Calculated properties

crystal, space group, system, functional, remark, result
AlVO4, I-4, -, DFT-r2SCAN, signs depend on the cell's orientation, electronic contribution to the Pockels coefficient r51 -1.78 pm/V; electronic contribution to the Pockels coefficient r13 -1.78 pm/V; electronic contribution to the Pockels coefficient r41 -0.51 pm/V; electronic contribution to the Pockels coefficient r63 -0.51 pm/V
Ni₃Co₃Nb₂, Pmmm, -, DFT-r2SCAN, -, G 115 GPa; modulus of elasticity in tension 296 GPa; Poisson coefficient 0.28; theoretical density 9.41 g/cm^3; bulk modulus −V(∂P/∂V) 227 GPa; universal anisotropy factor AU 0.37
MgScSi, I4/mmm, -, DFT-r2SCAN, -, 400–700 nm absorption cross section per volume of a sphere in water in the small-particle limit 14 μm²/μm³; 700–1350 nm absorption cross section per volume of a sphere in water in the small-particle limit 6.2 μm²/μm³
BaZnH4, I41/amd, -, DFT-r2SCAN, -, distance to the convex hull 38 meV per atom; cohesive energy (E_coh) 2.56 eV/atom; theoretical density 4.10 g/cm^3
Sn2B2O5, P1, -, DFT-r2SCAN, -, electron Fröhlich coupling constant 3.24; e⁻ polaron binding energy 171 meV; polaron mass for electrons 2.7 m_e; hole polaron coupling constant (Froehlich alpha) 5.98; average LO phonon energy 51 meV
a-AlNO (atomic ratio Al:N:O = 42.9:14.3:42.9), -, "gallium-for-aluminum substitution (GaAl), mean over sites, Fermi level at the valence band's top, against α-Ga and fcc Al", DFT-r2SCAN, the same calculation in HSE06 failed its lab check in oxides; a learned potential made the glass, formation energy E^f[X^q] at q = +1 2.41 eV; formation energy E^f[X^q] at q = 0 2.78 eV; formation energy E^f[X^q] at q = -1 6.87 eV; formation energy E^f[X^q] at q = -2 9.33 eV
amorphous In52Sn36Ge12 oxide, -, -, r2SCAN+rVV10, a learned potential made the glass, mass per unit volume 6.54 g/cm^3
In₃Tl₂NaBr₆, C2/m, -, r2SCAN+rVV10, -, electron occupation of the 4p subshell per bromine atom 5.4; DOS-weighted average of E − E_VBM over occupied Br 4p states -2.47 eV
PtSnS₃Te, P3m1, -, HSE06+D3(BJ), -, softest optical mode frequency at q = 0 (negative if unstable) 38.58 cm^-1
Zr₅BN₄, I4/m, "neutral zirconium vacancy (VZr) (next to 1 B and 5 N), 30-atom cell", DFT-PBEsol, -, density of states within about 0.4 eV of the Fermi energy 0.235 states/eV per atom
C₁₄H₁₄CuIN₂O₂, Pc, -, r2SCAN+rVV10, -, distance to the convex hull 211 meV per atom; cohesive energy (E_coh) 4.89 eV/atom; theoretical density 2.01 g/cm^3; heat of formation with spin-orbit effects included -0.138 eV/atom
V₃GeC, Cmcm, -, DFT-r2SCAN, -, average on-site harmonic force constant for vanadium 218 N/m; average on-site harmonic force constant for germanium 210 N/m; average on-site harmonic force constant for carbon 282 N/m